compound & space group & method & result \\
\hline
ScAgTlCl₅ & C2/c & r2SCAN+rVV10 & nearest neighbours (Sc–Cl) 2.45 Å; nearest neighbours (Ag–Cl) 2.54 Å; nearest neighbours (Tl–Cl) 3.12 Å \\
AuAg₆Ba₁₂ & R3̄ & r²SCAN & nearest neighbours (Ba–Au) 3.22 Å; nearest neighbours (Ba–Ag) 3.31 Å \\
AuFe₂MnN & P4/mmm & r²SCAN & nearest neighbours (Fe–N) 1.93 Å; nearest neighbours (Mn–N) 2.04 Å; nearest neighbours (Mn–Au) 2.72 Å \\
Ga₄ZnAu₃La₂ & P4̄m2 & r²SCAN & nearest neighbours (Au–Ga) 2.53 Å; nearest neighbours (Zn–Ga) 2.60 Å; nearest neighbours (La–Ga) 3.35 Å \\
Ba3BiPu2O9 & Cm & r2SCAN+U & nearest neighbours (Pu–O) 2.07 Å; nearest neighbours (Bi–O) 2.17 Å; nearest neighbours (Ba–O) 2.70 Å \\
Ir₇Hf₃Si₄ & C2/m & r²SCAN & nearest neighbours (Ir–Si) 2.30 Å; nearest neighbours (Hf–Si) 2.76 Å; nearest neighbours (Hf–Ir) 2.84 Å \\
AlPt₂Mg₂ & Immm & r²SCAN & nearest neighbours (Pt–Al) 2.47 Å; nearest neighbours (Mg–Pt) 2.78 Å \\
PaLiAsN & P4/nmm & r²SCAN & nearest neighbours (Pa–N) 2.28 Å; nearest neighbours (Li–As) 2.57 Å \\
Sc2Mg2Ag3Zn & P-4m2 & r²SCAN & nearest neighbours (Sc–Ag) 2.87 Å; nearest neighbours (Sc–Zn) 2.87 Å; nearest neighbours (Mg–Ag) 2.88 Å \\
Rb4P21I & Cmcm & r2SCAN+rVV10 & nearest neighbours (P–P) 2.14 Å; nearest neighbours (Rb–P) 3.31 Å; nearest neighbours (Rb–I) 3.73 Å \\
Yb₂LiNaF₈ & Cmcm & r²SCAN & nearest neighbours (Li–F) 1.87 Å; nearest neighbours (Yb–F) 2.17 Å; nearest neighbours (Na–F) 2.20 Å \\
Pt₃IrNi₂ & Cmmm & r²SCAN & nearest neighbours (Ni–Pt) 2.61 Å; nearest neighbours (Ni–Ir) 2.71 Å \\
SrBaNF & R3m & r²SCAN & nearest neighbours (Sr–N) 2.62 Å; nearest neighbours (Ba–N) 2.65 Å; nearest neighbours (Sr–F) 2.68 Å \\
NbTaK₂O₆ & P4mm & r²SCAN & nearest neighbours (Nb–O) 1.86 Å; nearest neighbours (Ta–O) 1.91 Å; nearest neighbours (K–O) 2.79 Å \\
UHSe & P-6m2 & r²SCAN & nearest neighbours (U–H) 2.30 Å; nearest neighbours (U–Se) 3.04 Å \\
CuTeSCl & P2₁/c & r2SCAN+rVV10 & nearest neighbours (Cu–S) 2.24 Å; nearest neighbours (Cu–Cl) 2.30 Å; nearest neighbours (Te–S) 2.40 Å \\
Au₃AgLa₂ & Imm2 & r²SCAN & nearest neighbours (Ag–Au) 2.68 Å; nearest neighbours (Au–Au) 2.73 Å; nearest neighbours (La–Au) 3.16 Å \\
ZnAg₂GeTe₄ & I4̄ & r2SCAN+rVV10 & nearest neighbours (Ge–Te) 2.61 Å; nearest neighbours (Zn–Te) 2.63 Å; nearest neighbours (Ag–Te) 2.75 Å \\
strontium hexafluorogermanate & R3̄m & r²SCAN & nearest neighbours (Ge–F) 1.80 Å; nearest neighbours (Sr–F) 2.67 Å \\
C4H5N3O5 & Cmc21 & r2SCAN+rVV10 & nearest neighbours (H–O) 0.97 Å; nearest neighbours (H–N) 1.03 Å; nearest neighbours (C–O) 1.22 Å; nearest neighbours (C–N) 1.30 Å \\
BiSrK & Pnma & r2SCAN+rVV10 & nearest neighbours (Sr–Bi) 3.34 Å; nearest neighbours (K–Bi) 3.65 Å \\
Cs4LiPu3O12 & I4/m & r2SCAN+U & nearest neighbours (Pu–O) 1.84 Å; nearest neighbours (Li–O) 2.50 Å; nearest neighbours (Cs–O) 3.11 Å \\
KAsO3 & P212121 & r²SCAN & nearest neighbours (As–O) 1.64 Å; nearest neighbours (K–O) 2.72 Å \\
Na₂BO₃H & Pnma & r²SCAN & nearest neighbours (H–O) 1.03 Å; nearest neighbours (B–O) 1.35 Å; nearest neighbours (Na–O) 2.27 Å \\
YErNa₂Se₄ & P2/m & r2SCAN+rVV10 & nearest neighbours (Er–Se) 2.84 Å; nearest neighbours (Y–Se) 2.86 Å; nearest neighbours (Na–Se) 2.98 Å \\
LaMg2GaSi & I4mm & r²SCAN & nearest neighbours (Ga–Si) 2.44 Å; nearest neighbours (Mg–Ga) 2.74 Å; nearest neighbours (La–Si) 3.31 Å \\
GaZnMn₂ & P4/mmm & r²SCAN & nearest neighbours (Mn–Ga) 2.69 Å; nearest neighbours (Mn–Zn) 2.69 Å \\
KInSe₂O₆ & Pnma & r²SCAN & nearest neighbours (Se–O) 1.69 Å; nearest neighbours (In–O) 2.13 Å; nearest neighbours (K–O) 2.76 Å \\
ThCu₂K₂Te₄ & C2/m & r2SCAN+rVV10 & nearest neighbours (Cu–Te) 2.64 Å; nearest neighbours (Th–Te) 3.11 Å; nearest neighbours (K–Te) 3.47 Å \\
Pd₃CoLa₄ & Pmm2 & r²SCAN & nearest neighbours (La–Co) 2.83 Å; nearest neighbours (Pd–Pd) 2.97 Å; nearest neighbours (Co–Pd) 3.02 Å; nearest neighbours (La–Pd) 3.06 Å \\
ZnAu₆Ti₅ & Immm & r²SCAN & nearest neighbours (Au–Zn) 2.65 Å; nearest neighbours (Ti–Au) 2.74 Å \\
ReRb₂Cl₄F₂ & C2/m & r2SCAN+rVV10 & nearest neighbours (Re–F) 1.96 Å; nearest neighbours (Re–Cl) 2.36 Å; nearest neighbours (Rb–F) 2.79 Å \\